formula  symmetry  theory  result
GaSO3H  P-1  DFT-PBEsol  unit cell volume (12 atoms) 161.8 Å³
Sr3Pb2Ti6SnO18  Amm2  SCAN  unit cell volume 748.2 Å³; number of formula units Z 2; volume per atom 12.47 Å³
TaInS<sub>2</sub>  P6<sub>3</sub>/mmc  DFT-r2SCAN  cell volume V 168.3 Å³; number of formula units Z 2
Pb2NbZrO6  P4/mmm  DFT-PBEsol  volume of the conventional unit cell 136.3 Å³; number of atoms in the cell 10
Si<sub>5</sub>C<sub>3</sub>Ge<sub>2</sub>  Imm2  DFT-HSE06  unit cell volume 267.1 Å³; number of formula units Z 2
SrCrSi<sub>2</sub>O<sub>6</sub>  C2/c  DFT-r2SCAN  unit cell volume (40 atoms) 482.4 Å³
Mg<sub>3</sub>Cd<sub>3</sub>S<sub>4</sub>Se<sub>2</sub>  P4mm  PET-OMat-S (machine-learned potential)  unit cell volume 245.3 Å³; number of formula units Z 1
Mg<sub>6</sub>GeAsN<sub>2</sub>  Fm-3m  DFT-r2SCAN  unit cell volume 602.4 Å³; number of atoms in the cell 40
4H-GaSe  -  MACE-MPA-0+D3(BJ) (machine-learned potential)  unit cell volume 395.4 Å³; number of formula units Z 8
InGaSn<sub>2</sub>  P4/mmm  DFT-r2SCAN  volume of the conventional unit cell 99.16 Å³; number of formula units Z 1
Mg<sub>4</sub>W<sub>3</sub>O<sub>14</sub>  C2/c  r2SCAN+U  volume of the unit cell 937.4 Å³; number of atoms in the cell 84
MgMoBr<sub>6</sub>  R-3  DFT-HSE06  unit cell volume (hexagonal axes, Z = 3) 669.2 Å³